First-principles data

## titanium chromium carbide (Ti3CrC4) (Cmmm, No. 65)
r2SCAN meta-GGA results
unit cell volume (Z = 2): 156.3 Å³

## K2NiF4 (I4/mmm)
r2SCAN+rVV10 results
remark: not the ground state
unit cell volume: 205.1 Å³
number of formula units Z: 2
volume per atom: 14.65 Å³